Formula  Space group  Case  Method  Remark  Result
Li3HoSb2  P-3m1  Li on Ho's site  DFT-HSE06  further charges may be stable; 4f levels left out  E(0/-) - E_VBM 0.00 eV; E_CBM - E(0/-) 0.14 eV; E(-/2-) - E_VBM 0.02 eV; E_CBM - E(-/2-) 0.12 eV
AgZn3InS5  P1, no. 1  F on the S site (F_S), site 1a at 0.39 0.02 0.99  DFT-HSE06  -  E(+/-) - E_VBM 1.80 eV; E_CBM - E(+/-) 0.61 eV
low quartz (silicon dioxide)  -  H-F pair (H_i–F_O)  DFT-r2SCAN  -  E(2+/0) - E_VBM 2.07 eV; E(0/2-) - E_VBM 6.38 eV
HgBeSe2  I-42d, no. 122  Li on the Be site (Li_Be)  DFT-HSE06  further charges may be stable  E(+/-) - E_VBM 0.16 eV; E_CBM - E(+/-) 1.70 eV